Computed values

GdHOSe (P21/m, #11), recoil-free γ-ray resonance absorption by gadolinium-155
functional: r2SCAN
isomer shift against a source in SmPd3 (Gd): 0.54 mm/s
quadrupole coupling (Gd): 3.97 mm/s
field gradient Vzz (Gd): 9.02 ×10²¹ V/m²
field gradient's asymmetry (Gd): 0.26